{"formula": "monoclinic Ba₈Ca₇La₈Bi₈CdO₄₈", "sg": "C2/m, no. 12", "xc": "the Bethe-Salpeter equation (on r²SCAN's bands)", "lowest singlet exciton binding energy from the Bethe–Salpeter equation [eV]": 0.566, "total oscillator strength of the lowest bright exciton [per nm³]": 0.17, "polarization-maximized oscillator strength of the lowest bright excitonic transition [per nm³]": 0.5, "exciton singlet–triplet splitting [meV]": 264.1}